First-principles data

According to WC, BaPbTi2O6 (P4/mmm) has a cell volume of 123.9 Å³, a number of atoms in the cell of 10 and a volume per atom of 12.39 Å³.

At the PBEsol level, ScAl2N3 (P-3m1) shows a cell volume of 55.61 Å³ and a number of formula units Z of 1.

According to PET-OMat-S (machine-learned potential), Sr2CuSb (Fm-3m) has a cell volume (16 atoms) of 487.5 Å³.

According to PBEsol, MnS (P4_2/mnm) has a cell volume of 157.8 Å³, a number of formula units Z of 4 and a volume per atom of 19.73 Å³.

At the MS2 level, K2HfTaO6 (Fm-3m) shows a cell volume of 536.2 Å³ and a number of formula units Z of 4.

At the PBEsol level, RuCuPtAl (F-43m) shows a cell volume (16 atoms) of 219.0 Å³.

At the PET-OMat-S (machine-learned potential) level, PrAsTe (Pnma) shows a cell volume of 337.1 Å³ and a number of atoms in the cell of 12.

At the r2SCAN level, SnO2 (Pnma) shows a cell volume (Z = 4) of 157.9 Å³.

At the PBEsol level, CuRhO2 (C2/m) shows a cell volume of 92.28 Å³ and a number of atoms in the cell of 8.

According to r2SCAN+U, Fe6OF11 (Cm) has a cell volume (36 atoms) of 433.1 Å³ and a volume per atom of 12.03 Å³.

According to EAM (force field), Zr2TiPt (P4/mmm) has a cell volume (4 atoms) of 79.66 Å³.

According to PET-MAD-S 1.6 (machine-learned potential), KNaTc2Cl12 (R-3m) has a cell volume (hexagonal axes) of 1236 Å³, a number of formula units Z of 3 and a volume per atom of 25.76 Å³.

According to r2SCAN, Pt6Ga8Ge (R-3) has a cell volume (hexagonal axes) of 743.4 Å³ and a number of formula units Z of 3.

At the r2SCAN+rVV10 level, AgBS2 (C2/c) shows a cell volume (16 atoms) of 294.6 Å³.

According to r2SCAN+rVV10, ordered InSb0.25P0.75 (I-42m) has a cell volume (16 atoms) of 441.3 Å³.

At the r2SCAN level, SrDy2O4 (Fd-3m) shows a cell volume (56 atoms) of 933.5 Å³ and a volume per atom of 16.67 Å³.

At the r2SCAN level, CsLi3Zn2Se4 (Imm2) shows a cell volume of 467.0 Å³ and a number of formula units Z of 2.

At the LDA level, ordered Ge0.25Si0.75 (C2/m) shows a cell volume of 327.1 Å³, a number of atoms in the cell of 16 and a volume per atom of 20.44 Å³.

At the optB86b-vdW level, CuBi (P21/c) shows a cell volume (Z = 12) of 559.9 Å³.

At the HSE06 level, Nb4W3Mo2 (P-3m1) shows a cell volume (9 atoms) of 148.3 Å³.

According to rSCAN, Cu7Pb (Fm-3m) has a cell volume (Z = 4) of 423.5 Å³ and a volume per atom of 13.24 Å³.

At the PET-OMat-S (machine-learned potential) level, Mg2SnSiN4 (I-42m) shows a cell volume of 198.5 Å³ and a number of formula units Z of 2.

According to rSCAN, VMnSi2 (F-43m) (remark: doubtful) has a cell volume (Z = 4) of 202.5 Å³.

According to r2SCAN, HfGeZrTiO8 (I-4) has a cell volume of 252.5 Å³ and a number of formula units Z of 2.

At the r2SCAN+U level, Ni3Fe4(PO4)6 (P-1) shows a cell volume (Z = 1) of 404.0 Å³.

According to HSE06, Ag2ZnGeS4 (Pmn2_1) has a cell volume (16 atoms) of 349.0 Å³ and a volume per atom of 21.81 Å³.

At the PBEsol level, Mg4TiSnO8 (P-1) shows a cell volume of 170.3 Å³, a number of atoms in the cell of 14 and a volume per atom of 12.17 Å³.

According to r2SCAN, η-AuSn4 (Ccce) has a cell volume of 510.7 Å³, a number of atoms in the cell of 20 and a volume per atom of 25.54 Å³.

According to PBEsol+D3, Cd3HgS2Se2 (P3m1) has a cell volume of 208.2 Å³ and a number of formula units Z of 1.

At the r2SCAN level, KEr(NH2)4 (C2/c) shows a cell volume (Z = 4) of 600.9 Å³.

According to r2SCAN, Ba4Ir2O9 (P-3m1) has a cell volume (Z = 1) of 238.7 Å³.

According to PBEsol, KRhO2 (R-3m) has a cell volume (hexagonal axes, Z = 3) of 148.1 Å³.